Simulation summary

Q: What does r²SCAN+rVV10 give for CoSn(10-10) [P6/mmm] deposited on MgO(100) [Fm-3m] (remark: this method failed a lab check: work of separation)?
A: The interfacial work of separation is 0.631 J m-2.

Q: What does r2SCAN give for orthorhombic WMo3Cr4 in No. 47?
A: The reflectivity (450 nm) is 58 %, the reflectivity (550 nm) is 61 %, the reflectivity (633 nm) is 60 % and the reflectivity (650 nm) is 60 %.

Task: estimate the HSE06 result for CoIn2 in I4/mcm (remark: doubtful).
Answer: density of states within about 0.4 eV of the Fermi energy 0.464 states/eV per atom

Task: estimate the HSE06 result for C4H7ONICl in P-1.
Answer: computed minimum vertical gap between the valence and conduction bands 3.90 eV, computed band gap with SOC 3.80 eV and computed spin-orbit-corrected direct band-gap energy 3.81 eV

Task: estimate the r2SCAN result for orthorhombic Ba2Pd2Pt in No. 71.
Answer: elastic modulus c11 118 GPa, elastic modulus c12 59.7 GPa, elastic modulus c13 36.8 GPa, elastic modulus c22 106 GPa, elastic modulus c23 39.2 GPa and elastic modulus c33 91.4 GPa

Q: What does r2SCAN give for tetragonal NbV2P in No. 86?
A: The bulk modulus K is 210 GPa.

Task: estimate the PET-OMat-S (machine-learned potential) result for tetragonal VCrFe4Pt18 in No. 139 (remark: not the ground state).
Answer: bulk modulus K 201 GPa

Task: estimate the r2SCAN result for tetragonal Ta2MnPt9 in No. 123.
Answer: ⟨V_Bader⟩(Ta) 11.6 Å³, ⟨V_Bader⟩(Mn) 10.2 Å³ and ⟨V_Bader⟩(Pt) 16.9 Å³

Q: What does r2SCAN give for monoclinic Zn2TeO5 in No. 15?
A: The bulk modulus K is 152 GPa.

Q: What does r²SCAN+SOC give for monoclinic Zr3TaSi4 in No. 6?
A: The ΔEf is -0.84 eV/atom.

Task: estimate the r²SCAN+rVV10 result for P4/mmm FePt(101) on P42/mnm MgF2(101) (remark: this method failed a lab check: work of separation).
Answer: interfacial work of separation 1.17 J m-2

Q: What does r2SCAN give for hexagonal LaYGa6 in No. 187?
A: The ε2^inter(3 eV) is 15 and the ε2^inter(5 eV) is 9.8.

Q: What does HSE06+SOC give for conduction electrons in monoclinic KC3O4N3 in No. 12?
A: The (PF/τ)_max (300 K) is 6.8 ×10¹⁰ W/(m K² s), the (PF/τ)_max (600 K) is 15 ×10¹⁰ W/(m K² s) and the (PF/τ)_max (900 K) is 18 ×10¹⁰ W/(m K² s).

Q: What does r²SCAN+rVV10 give for amorphous B51Al29Si20 oxide (remark: a learned potential made the glass)?
A: The mass density is 2.24 g/cm3.

Q: What does r²SCAN+rVV10 give for α-PtBi2?
A: The N_5d(EF) of Pt in states/(eV·Pt atom) is 0.13, the N_6s(EF) of Bi in states/(eV·Bi atom) is 0.032 and the N_6p(EF) of Bi in states/(eV·Bi atom) is 0.22.

Task: estimate the HSE06 result for tetragonal NbTa2W3 in No. 123 (remark: doubtful: it includes the strain energy of another functional's geometry).
Answer: ΔEf -0.07 eV/atom

Q: What does HSE06 give for Zr2TiRh4As4 in Pm?
A: The computed band gap Eg is 0.00 eV.

Task: estimate the PET-OMat-S (machine-learned potential) result for NiRuAl3 in Cmcm.
Answer: ΔEf -0.55 eV/atom

Task: estimate the r²SCAN+rVV10 result for monoclinic AuRuTe4 (001) in No. 10 (top layer half a plane of Au, then Te).
Answer: Δz of surface Au (positive away from the slab center) -0.50 angstrom

Task: estimate the r2SCAN result for trigonal TaNbMn4 in No. 164.
Answer: average Ta Bader charge 0.56 e, average Nb Bader charge 0.64 e and average Mn Bader charge -0.30 e

Task: estimate the r²SCAN+rVV10 with HSE06 band edges result for a Mg_i center in orthorhombic Ba2MgAs2 in No. 36 (optimal growth conditions for forming the defect) (remark: further charges may be stable).
Answer: formation energy (charge +2, Fermi level at VBM) -0.45 eV, formation energy (charge +1, Fermi level at VBM) 0.80 eV and formation energy (charge 0, Fermi level at VBM) 1.88 eV

Q: What does HSE06 give for Sr vacancy in Sr4CaO5 in I4/m?
A: The (−/2−) level relative to the valence band maximum is 0.81 eV and the (−/2−) level's depth below the conduction band minimum is 4.07 eV.

Q: What does r²SCAN+SOC give for rhombohedral BiCrS2 in No. 166?
A: The Cr orbital magnetic moment (spin quantization axis along a) is -0.022 Bohr magnetons.

Q: What does r2SCAN give for ScAuIn2 in I4/mmm?
A: The elastic modulus c11 is 128 GPa, the elastic modulus c12 is 46.9 GPa, the elastic modulus c13 is 66.9 GPa, the elastic modulus c33 is 119 GPa, the elastic modulus c44 is 43.8 GPa and the elastic modulus c66 is 17.6 GPa.